Within r2SCAN+rVV10, Rb₂AuRhCl₆ in Fm3̄m is found to have a volume of the conventional unit cell of 987.6 Å³ and a number of formula units Z of 4.
FeCoPt in Imm2 was studied in CHGNet 0.3.0 (machine-learned potential) (remark: doubtful: it relaxed to a cell whose proportions differ from the given one's by over 8%), where its unit-cell volume (Z = 2) equals 77.18 Å³.
MgScPt₄Ga₂ in Amm2 was studied in PET-OMAD-S (machine-learned potential), where its volume of the unit cell (Z = 2) equals 254.9 Å³.
RuIrCu in P4/nmm was studied in DFT (PBEsol), where its unit-cell volume (6 atoms) equals 77.99 Å³.
Within PET-OMAD-S (machine-learned potential), LaRh₂B₂N in I4/mmm is found to have a unit cell volume (Z = 2) of 148.6 Å³.
CsAu₄Sn₅ in P6̄m2 was studied in DFT (PBE), where its unit cell volume (Z = 1) equals 283.7 Å³.
Within r2SCAN+SOC, C54 TiGe₂ is found to have a cell volume V of 379.9 Å³, a number of formula units Z of 8 and a volume per atom of 15.83 Å³.
Within DFT (r2SCAN), LaAgOSe in P4/nmm is found to have a volume of the conventional unit cell (Z = 2) of 160.6 Å³.
Within MS2, KGeSb in P3m1 is found to have a unit cell volume (Z = 1) of 94.80 Å³.
Nb₅AlSn₂ in I4/mcm was studied in DFT (r2SCAN), where its cell volume equals 591.0 Å³ and its number of formula units Z equals 4.
Nb3Rh2As2 in Pmc21 was studied in r2SCAN+rVV10, where its volume of the conventional unit cell (Z = 4) equals 440.7 Å³ and its volume per atom equals 15.74 Å³.
Within PET-OMAD-S+D3(BJ) (machine-learned potential), KLiMgTe₂ in P3m1 is found to have a cell volume (5 atoms) of 143.7 Å³.